At the r²SCAN+U level, Zr2MoO6 (space group P-1) (at 300 K) shows a percentage ratio of third-order to harmonic forces under classical thermal sampling of 13, a percentage of the inverse lifetime of heat-carrying phonons due to four-phonon collisions of 2 and a percentage contribution of tunneling to thermal conductivity of 2. At the r²SCAN level, YRhF6 (space group R-3) (at 300 K) shows a percentage ratio of third-order to harmonic forces under classical thermal sampling of 18, a percentage of the inverse lifetime of heat-carrying phonons due to four-phonon collisions of 17 and a percentage contribution of tunneling to thermal conductivity of 10. According to r²SCAN+rVV10, CuInSnSe4 (space group I-4) (at 600 K) has a percentage ratio of third-order to harmonic forces under classical thermal sampling of 29, a percentage of the inverse lifetime of heat-carrying phonons due to four-phonon collisions of 23 and a percentage contribution of tunneling to thermal conductivity of 6. At the r²SCAN+rVV10 level, CdSmCsTe3 (space group Cmcm) (temp. 300 K) shows a percentage ratio of third-order to harmonic forces under classical thermal sampling of 22, a percentage of the inverse lifetime of heat-carrying phonons due to four-phonon collisions of 14 and a percentage contribution of tunneling to thermal conductivity of 8.